Simulation summary

Tutton salt Tl$_2$Mn(SO$_4$)$_2$·6H$_2$O was studied in r2SCAN+U+rVV10, where its elastic shear modulus equals 9.0 GPa, its modulus of elasticity equals 24.5 GPa, its Poisson ratio equals 0.37, its ρ equals 3.80 g/cm3, its K equals 29.9 GPa and its universal elastic anisotropy index equals 1.4. Experimentally, it has a density of 3.685 g/cm³ (Tutton salt (schönite type), single crystal, 293 K).
HgSbAs [R3m] was studied in r2SCAN+rVV10, where its Bader partial charge averaged over Hg sites equals -0.02 e, its Bader partial charge averaged over Sb sites equals 0.37 e and its Bader partial charge averaged over As sites equals -0.34 e.
C14H13PS [P21] was studied in r2SCAN+rVV10, where its C 2p electron count per atom (filled states) equals 3.1, its H 1s electron count per atom (filled states) equals 0.7, its occupied H 1s band center relative to the valence band maximum equals -5.59 eV, its P 3p electron count per atom (filled states) equals 2.6, its S 3p electron count per atom (filled states) equals 4.7 and its occupied S 3p band center relative to the valence band maximum equals -0.89 eV.
Within r2SCAN meta-GGA, the (111) surface plane of Ge$_2$Ta$_2$O$_9$ [C2/c] is found to have a surface energy σ of 1.01 J/m².
Li$_2$HgGeF$_8$ [C2/m] was studied in r2SCAN meta-GGA, where its valence-band separation E$_{v1}$ − E$_{v2}$ equals 1.13 eV.
CaSn(PO$_4$)$_2$ [P$\bar{3}$] was studied in r2SCAN meta-GGA, where its distance to the convex hull equals 64 meV per atom, its energy of cohesion equals 5.39 eV/atom, its ρ equals 3.96 g/cm3 and its E$_{form}$ (SOC) equals -2.487 eV/atom.
Within r2SCAN meta-GGA, Sc$_2$Rh$_3$Au$_3$ [Pmmm] is found to have an avg. Bader vol. (Sc) of 9.7 Å3, an avg. Bader vol. (Rh) of 17.2 Å3 and an avg. Bader vol. (Au) of 19.2 Å3.
Within r2SCAN meta-GGA, Ga$_2$GeSe [I$\bar{4}$2d] is found to have a maximum Pockels coefficient r$_{max}$ of 4.84 pm/V, a largest product of the cubed refractive index and the Pockels coefficient of 208 pm/V and a maximum n³r/ε with ε along the applied field of 13.0 pm/V.
Within r2SCAN+rVV10, BaPbHgO$_2$Br$_2$ [Cm] is found to have an elastic constant C$_{44}$ of 20.1 GPa, an elastic constant C$_{55}$ of 13.1 GPa, an elastic constant C$_{66}$ of 14.2 GPa, an elastic constant C$_{15}$ of 0.3 GPa, an elastic constant C$_{25}$ of 2.3 GPa and an elastic constant C$_{35}$ of -2.1 GPa.
Within r2SCAN meta-GGA, La$_2$NiPd$_3$Ga$_4$ [P$\bar{4}$m2] (remark: elastically unstable) is found to have an elastic constant C$_{11}$ of 157 GPa, an elastic constant C$_{12}$ of 70.0 GPa, an elastic constant C$_{13}$ of 94.0 GPa, an elastic constant C$_{33}$ of 136 GPa, an elastic constant C$_{44}$ of 5.4 GPa and an elastic constant C$_{66}$ of -1.0 GPa.
Cu$_2$TaNiTe$_4$ [Fmm2] was studied in r2SCAN+rVV10, where its atomic volume equals 25.4 Å³/atom.
Within HSE06 hybrid DFT, Zn5Te4S [Imm2] is found to have a theoretical band gap E$_g$ of 1.97 eV.
Within r2SCAN+rVV10, PtSnSe4 [C2/m] (at 300 K) is found to have a cubic anharmonicity of the forces at classical thermal amplitudes as a percentage of the harmonic term of 15, a four-phonon share of heat-carrying phonon scattering in per cent of 4 and a percentage of lattice thermal conductivity from wave-like tunnelling of 0.00.
Within r2SCAN+rVV10, LiCdGa$_3$As$_4$ [P$\bar{4}$3m] is found to have a magnetization M of 0.00 Bohr magnetons per atom.
SrAg$_2$GeSeS$_3$ [P1] was studied in HSE06 + spin-orbit coupling, where its undoped electrical conductivity over relaxation time at 600 K equals 1.4e-05 ×10¹⁸ per Ω m s and its undoped electrical conductivity over relaxation time at 900 K equals 0.0015 ×10¹⁸ per Ω m s.
Ca$_5$Au$_2$ [C2/c] was studied in r2SCAN meta-GGA, where its ρ equals 4.45 g/cm3, its energy relative to the most stable decomposition products equals -5 meV per atom, its energy of cohesion equals 3.04 eV/atom and its D(E$_F$) equals 0.76 per eV per atom.